{"compound": "rhombohedral KNS₃", "space_group": "R3m", "method": "LDA", "calculated electronic band gap [eV]": 0.00}
{"compound": "monoclinic C₅H₅NO₃SZn", "space_group": "P2₁/c", "method": "r²SCAN+rVV10", "second-order elastic constant C46 [GPa]": -1.2}
{"compound": "cubic BaSrAuAs", "space_group": "F-43m", "method": "DD-r²SCANH", "calculated direct band gap [eV]": 1.296}
{"compound": "Bi6S2Se2Te5", "space_group": "C2/m", "method": "r²SCAN+D3(BJ)", "ρ_calc [g/cm3]": 7.262, "nearest-neighbor distance averaged over all atoms [Å]": 2.926, "length of lattice vector a [Å]": 22.04, "unit cell dimension b [Å]": 4.249, "c lattice constant [Å]": 10.66, "lattice angle β of the conventional cell [deg]": 104.5}
{"compound": "triclinic C₁₅H₁₅NO₄", "space_group": "P-1", "method": "r²SCAN+rVV10", "n-type DOS effective mass [m_0]": 4.5, "conduction band effective density of states Nc at 300 K [per cm³]": 2.4e+20, "splitting between the lowest and second-lowest conduction bands [eV]": 0.31, "mh* [m_0]": 3.0, "valence-band density-of-states effective mass [m_0]": 4.9, "valence band effective density of states Nv at 300 K [per cm³]": 2.7e+20}
{"compound": "monoclinic La₃YCo₂", "space_group": "C2/m", "method": "r²SCAN", "ρλ along the worst axis [×10⁻¹⁶ Ω m²]": 30.8, "spin polarization of the current [%]": 15}
{"compound": "Co2GeP", "space_group": "P21/c", "method": "r²SCAN", "E_f [eV atom⁻¹]": -0.38}
{"compound": "Hf3ZrO8", "space_group": "P-1", "system": "Hf vacancy, site 2i at 0.22 0.21 0.48", "method": "r²SCAN with HSE06 band edges", "remark": "further charges may be stable", "emission FWHM at 300 K for electron capture in charge state -3 [eV]": 0.76}